Li2InGaSe2Te2 (Fmm2); HSE; total-energy difference E − E(ordered C2): 15.19 meV per atom